According to r2SCAN, Pt3Ag2 in I4/mmm has a n(Pt 5d) per atom summed over filled states of 9.0, a platinum 5d band centre (filled states only, Fermi level at zero) of -3.11 eV, a n(Ag 4d) per atom summed over filled states of 9.8 and a silver 4d band centre (filled states only, Fermi level at zero) of -4.56 eV.
At the r2SCAN level, In$_3$Mo$_2$Zr$_4$C$_3$ in C2/c shows a n(Zr 4d) per atom summed over filled states of 3.0, a zirconium 4d band centre (filled states only, Fermi level at zero) of -2.92 eV, a n(Mo 4d) per atom summed over filled states of 5.1, a molybdenum 4d band centre (filled states only, Fermi level at zero) of -2.98 eV, a n(In 5s) per atom summed over filled states of 1.1 and an indium 5s band centre (filled states only, Fermi level at zero) of -5.84 eV.
At the r2SCAN+rVV10 level, VCs$_2$PoSe$_2$ in C2/m shows a n(Cs 5p) per atom summed over filled states of 6.0, a normalized first moment of the occupied Cs 5p projected density of states about the VBM of -8.64 eV, a n(V 3d) per atom summed over filled states of 3.8, a normalized first moment of the occupied V 3d projected density of states about the VBM of -1.89 eV, a n(Po 6p) per atom summed over filled states of 4.8 and a normalized first moment of the occupied Po 6p projected density of states about the VBM of -1.30 eV.
According to r2SCAN, Ba2Ag5GaAl4 in Amm2 has a n(Ga 4p) per atom summed over filled states of 2.7, a gallium 4p band centre (filled states only, Fermi level at zero) of -2.86 eV, a n(Al 3p) per atom summed over filled states of 2.7 and an aluminum 3p band centre (filled states only, Fermi level at zero) of -3.07 eV.
At the r2SCAN level, La$_7$Li$_8$Ge$_{10}$ in Cmmm shows a n(Ge 4p) per atom summed over filled states of 3.2 and a germanium 4p band centre (filled states only, Fermi level at zero) of -1.73 eV.
At the r2SCAN level, BiPtAlO6 in P-31c shows a n(Al 3p) per atom summed over filled states of 0.6, an aluminum 3p band centre (filled states only, Fermi level at zero) of -4.81 eV, a n(O 2p) per atom summed over filled states of 5.0 and an oxygen 2p band centre (filled states only, Fermi level at zero) of -3.63 eV.
According to r2SCAN, Ho2Al3Si2 in C2/m has a n(Ho 5d) per atom summed over filled states of 2.5, a holmium 5d band centre (filled states only, Fermi level at zero) of -2.53 eV, a n(Al 3p) per atom summed over filled states of 2.0, an aluminum 3p band centre (filled states only, Fermi level at zero) of -3.74 eV, a n(Si 3p) per atom summed over filled states of 2.9 and a silicon 3p band centre (filled states only, Fermi level at zero) of -3.62 eV.
At the r2SCAN level, In$_3$Zr$_4$Sc$_2$C$_3$ in C2/c shows a n(Sc 3d) per atom summed over filled states of 1.7, a scandium 3d band centre (filled states only, Fermi level at zero) of -1.87 eV, a n(Zr 4d) per atom summed over filled states of 2.9, a zirconium 4d band centre (filled states only, Fermi level at zero) of -2.27 eV, a n(In 5s) per atom summed over filled states of 1.2 and an indium 5s band centre (filled states only, Fermi level at zero) of -5.02 eV.
According to r2SCAN+U, Lu2CuGe4O12 in P-1 has a n(Lu 5d) per atom summed over filled states of 1.1, a normalized first moment of the occupied Lu 5d projected density of states about the VBM of -2.88 eV, a n(Lu 4f) per atom summed over filled states of 14, a normalized first moment of the occupied Lu 4f projected density of states about the VBM of -1.62 eV, a n(Cu 3d) per atom summed over filled states of 9.2 and a normalized first moment of the occupied Cu 3d projected density of states about the VBM of -3.03 eV.
At the r2SCAN level, LaNiPdSnSb in P4/nmm shows a n(Sb 5s) per atom summed over filled states of 1.5, an antimony 5s band centre (filled states only, Fermi level at zero) of -10.12 eV, a n(Sb 5p) per atom summed over filled states of 3.6 and an antimony 5p band centre (filled states only, Fermi level at zero) of -3.60 eV.
According to r2SCAN, GaZr$_3$CN in P-3m1 has a n(Zr 4d) per atom summed over filled states of 2.7, a zirconium 4d band centre (filled states only, Fermi level at zero) of -2.97 eV, a n(Ga 4s) per atom summed over filled states of 1.2, a gallium 4s band centre (filled states only, Fermi level at zero) of -5.91 eV, a n(Ga 4p) per atom summed over filled states of 2.2 and a gallium 4p band centre (filled states only, Fermi level at zero) of -2.07 eV.
At the r2SCAN level, GaIrSr in C2/m shows a n(Ir 5d) per atom summed over filled states of 8.3, an iridium 5d band centre (filled states only, Fermi level at zero) of -2.74 eV, a n(Ga 4s) per atom summed over filled states of 1.4, a gallium 4s band centre (filled states only, Fermi level at zero) of -6.50 eV, a n(Ga 4p) per atom summed over filled states of 2.3 and a gallium 4p band centre (filled states only, Fermi level at zero) of -2.88 eV.
At the r2SCAN+rVV10 level, C$_{32}$H$_{16}$F$_{12}$N$_6$O$_4$S$_8$Zn in P-1 shows a n(Zn 3d) per atom summed over filled states of 10, a normalized first moment of the occupied Zn 3d projected density of states about the VBM of -5.93 eV, a n(C 2p) per atom summed over filled states of 2.3, a normalized first moment of the occupied C 2p projected density of states about the VBM of -6.66 eV, a n(O 2p) per atom summed over filled states of 4.7 and a normalized first moment of the occupied O 2p projected density of states about the VBM of -5.61 eV.
At the r2SCAN+U level, CuMgMn3O8 in Cm, monoclinic shows a n(Cu 3d) per atom summed over filled states of 9.2, a normalized first moment of the occupied Cu 3d projected density of states about the VBM of -3.71 eV, a n(Mn 3d) per atom summed over filled states of 4.8, a normalized first moment of the occupied Mn 3d projected density of states about the VBM of -4.92 eV, a n(O 2p) per atom summed over filled states of 5.0 and a normalized first moment of the occupied O 2p projected density of states about the VBM of -3.93 eV.
According to r2SCAN, AlIrBa in Pnma has a n(Ba 5p) per atom summed over filled states of 5.9, a barium 5p band centre (filled states only, Fermi level at zero) of -13.54 eV, a n(Ir 5d) per atom summed over filled states of 8.5, an iridium 5d band centre (filled states only, Fermi level at zero) of -2.27 eV, a n(Al 3p) per atom summed over filled states of 2.1 and an aluminum 3p band centre (filled states only, Fermi level at zero) of -3.36 eV.
According to r2SCAN+rVV10, Ga$_2$InRbI$_8$ in P-3 has a n(Rb 4p) per atom summed over filled states of 6.0, a normalized first moment of the occupied Rb 4p projected density of states about the VBM of -11.09 eV, a n(In 5s) per atom summed over filled states of 1.9, a normalized first moment of the occupied In 5s projected density of states about the VBM of -2.63 eV, a n(In 5p) per atom summed over filled states of 1.0 and a n(Ga 4s) per atom summed over filled states of 1.1.
According to r2SCAN, MgLa$_2$Ge$_2$ in P4/mbm has a n(La 5d) per atom summed over filled states of 2.3, a lanthanum 5d band centre (filled states only, Fermi level at zero) of -1.87 eV, a n(La 4f) per atom summed over filled states of 0.1, a lanthanum 4f band centre (filled states only, Fermi level at zero) of -1.39 eV, a n(Ge 4s) per atom summed over filled states of 1.4 and a germanium 4s band centre (filled states only, Fermi level at zero) of -8.18 eV.
At the r2SCAN+rVV10 level, C10H10O4S2 in P-1 shows a n(S 3p) per atom summed over filled states of 3.9 and a normalized first moment of the occupied S 3p projected density of states about the VBM of -3.39 eV.
At the r2SCAN level, collinsite (Ca$_2$Mg(PO$_4$)$_2$·2H$_2$O) shows a n(H 1s) per atom summed over filled states of 0.4, a normalized first moment of the occupied H 1s projected density of states about the VBM of -7.37 eV, a n(P 3p) per atom summed over filled states of 1.0, a normalized first moment of the occupied P 3p projected density of states about the VBM of -4.58 eV, a n(O 2p) per atom summed over filled states of 5.1 and a normalized first moment of the occupied O 2p projected density of states about the VBM of -2.65 eV.
At the r2SCAN level, Am$_2$ON in R-3m shows a n(N 2p) per atom summed over filled states of 3.9 and a nitrogen 2p band centre (filled states only, Fermi level at zero) of -3.02 eV.
According to r2SCAN, MnCr$_2$V$_8$ in C2/m has a n(V 3d) per atom summed over filled states of 4.0, a vanadium 3d band centre (filled states only, Fermi level at zero) of -1.53 eV, a n(Cr 3d) per atom summed over filled states of 5.2, a chromium 3d band centre (filled states only, Fermi level at zero) of -1.69 eV, a n(Mn 3d) per atom summed over filled states of 6.0 and a manganese 3d band centre (filled states only, Fermi level at zero) of -1.73 eV.
At the r2SCAN+rVV10 level, LiMgScBr6 in P-31c shows a n(Sc 3d) per atom summed over filled states of 1.5, a n(Br 4p) per atom summed over filled states of 5.6 and a normalized first moment of the occupied Br 4p projected density of states about the VBM of -1.69 eV.
According to r2SCAN, BaAg2In2 in I4/mmm has a n(In 5p) per atom summed over filled states of 2.6 and an indium 5p band centre (filled states only, Fermi level at zero) of -2.16 eV.
At the r2SCAN+rVV10 level, C4H14F6N2O6P2U2 in P21/c shows a n(O 2p) per atom summed over filled states of 4.9, a normalized first moment of the occupied O 2p projected density of states about the VBM of -4.85 eV, a n(F 2p) per atom summed over filled states of 5.5 and a normalized first moment of the occupied F 2p projected density of states about the VBM of -5.13 eV.